## orthorhombic La5RuSn2 (100) surface (space group Pbam), top layer La, then La and Sn
r2SCAN meta-GGA results
γ_surf: 0.8 J/m^2

## Ni4PtB2S (space group I4/mcm), (001) surface, no spin
r2SCAN meta-GGA results
remark: perhaps lowered by a distortion
γ_surf: 0.6 J/m^2

## orthorhombic AgBa (100) surface (space group Pnma), top layer Ag, then Ba
r2SCAN meta-GGA results
γ_surf: 0.6 J/m^2

## HgZn3S4 (space group Pmn21), (110) surface, ending in S over Zn and S
r2SCAN meta-GGA results
γ_surf: 0.5 J/m^2

## cubic Fe3Zn (110) surface (space group Fm-3m)
r2SCAN meta-GGA results
γ_surf: 2.0 J/m^2

## orthorhombic BaPdS2 (110) surface (space group Cmcm), 5.7 Å thick layer
SevenNet-0+D3(BJ) (machine-learned potential) results
γ_surf: 0.5 J/m^2

## cubic S4Sc2Zn (111) surface (space group Fd-3m)
r2SCAN meta-GGA results
γ_surf: 0.8 J/m^2

## orthorhombic In2LaRh (021) surface (space group Cmcm)
r2SCAN meta-GGA results
γ_surf: 0.9 J/m^2

## orthorhombic BiRbSn (111) surface (space group C2221)
r2SCAN meta-GGA results
γ_surf: 0.2 J/m^2

## orthorhombic AgF4K2 (100) surface (space group Cmce)
r2SCAN meta-GGA results
γ_surf: 0.2 J/m^2

## tetragonal AuCu8 (301) surface (space group I4/mmm)
r2SCAN meta-GGA results
γ_surf: 1.4 J/m^2

## beta′-MoO3 (001) surface
r2SCAN meta-GGA results
γ_surf: 0.3 J/m^2

## cubic AuBaO6TaTi (110) surface (space group F-43m)
r2SCAN meta-GGA results
γ_surf: 0.7 J/m^2

## hexagonal Al6CoGa2 (10-10) surface (space group P-62m), 17.8 Å thick layer
r2SCAN+rVV10 results
γ_surf: 1.1 J/m^2

## tetragonal PtRh2 (101) surface (space group I4/mmm), 10.5 Å thick layer
LDA (VWN) results
remark: doubtful: it includes the strain energy of another functional's geometry
γ_surf: 2.7 J/m^2

## monoclinic AlSi2Zr2 (010) surface (space group C2/c), 7.8 Å thick layer
optB88-vdW results
remark: doubtful: it includes the strain energy of another functional's geometry
γ_surf: 1.8 J/m^2